Simulation summary

- PaAu3 (Fm-3m, cubic): DFT-r2SCAN strain ε of the best symmetry-retaining coincidence lattice with Si(111) 8.8 %, minimal coincident interface area (MCIA) with Si(111) at 2% tolerance 244 Å², misfit strain for the best simple symmetry-preserving match to Si(111) 21.0 %, epitaxial strain on Si(111) (best simple match) 13.5 %